TaS2 (Pa-3) was studied in MS-PBEl (remark: doubtful: it includes the strain energy of another functional's geometry), where its energy relative to the P42/mnm structure equals 301.8 meV/atom.